TaRhPtCu (I-4m2) by DFT-r2SCAN → states at the Fermi level 0.37 per eV per atom